- Ta5Ge3 (I4/mcm): r²SCAN r2SCAN resistivity of a square wire of width 8 nm at 300 K 47.4 micro-ohm cm